Compound	Symmetry	Case	expt.	Method	Remark	Result
CsCaPdF6	Imma	-	-	DFT-r2SCAN	-	energy above hull (E_hull) 53 meV/atom; E_coh per atom 4.13 eV atom⁻¹; ρ 4.21 g cm⁻³
Sr2MgIn3Ga4	P-4m2	-	-	DFT-r2SCAN	-	average volume per atom 24.6 Å3/atom
orthorhombic SrPdGa	#62	-	-	DFT-r2SCAN	-	reflectance (λ = 450 nm) 48 %; reflectance (λ = 550 nm) 59 %; reflectance (λ = 633 nm) 56 %; reflectance (λ = 650 nm) 56 %
tetragonal Zr2Ru5SiB2	#127	-	-	DFT-r2SCAN	-	shear modulus 135 GPa; Young's modulus of elasticity 346 GPa
Ni2SbTe	P-6m2	-	-	DFT-r2SCAN	-	shear modulus 48 GPa; Young's modulus of elasticity 126 GPa
orthorhombic Mg4La2PtAg	#38	-	-	DFT-r2SCAN	-	lattice parameter a 8.306 angstrom; cell length b 4.461 angstrom; length of lattice vector c 10.52 angstrom
triclinic SrNi2O4	#2	start: r²SCAN	-	spin-polarised G0W0@r2SCAN (with PBEsol+U's spin-orbit coupling added)	-	splitting between majority- and minority-spin CBMs in r²SCAN-based G0W0 with spin-orbit interaction 0.00 eV; onset of unoccupied d states measured from the conduction band bottom (G0W0+SOC, r2SCAN starting point) 0.00 eV
orthorhombic trilithium heptaphosphide	#19	germanium replacing phosphorus, Wyckoff position 4a (0.03, 0.94, 0.57)	-	r2SCAN with HSE06 band edges	further charges may be stable	(0/−) CTL above the VBM 0.67 eV; (0/−) CTL below the CBM 1.87 eV
tetragonal CuAlGeS4	#82	600 K	-	DFT-r2SCAN	-	phonon frequency below which 50% of the heat is carried 44 cm^-1; phonon frequency below which 90% of the heat is carried 78 cm^-1
monoclinic YAgSnS3	#11	-	-	r2SCAN shifted to the HSE06 gap	-	theoretical absorption onset relative to the band gap 0.11 eV; direct absorption onset at α = 10 μm⁻¹ 2.71 eV; α_dir(589 nm) 6.2 per μm; photovoltaic efficiency limit of a 0.5 μm film from direct optical transitions 22.4 %
BaTa2O6	P-31m	+3% biaxial strain in the (11-20) plane	unstrained BaTa2O6 (orthorhombic): band gap = 4.1 eV	DFT-HSE06	-	theoretical electronic band gap 5.86 eV
rhombohedral GeTe(11-20) covered by thortveitite-type In2Si2O7(110)	-	-	-	r2SCAN+rVV10	-	ideal work of separation (W_sep) 0.354 J/m²; shortest interatomic distance across the interface 1.83 angstrom; potential step due to the interface dipole 0.461 eV